Tc2 Ti1 (space group #139) by r²SCAN → bulk modulus 249 GPa
P3 Te2 Zr4 (space group #164) by r2SCAN+D4 → bulk modulus 55 GPa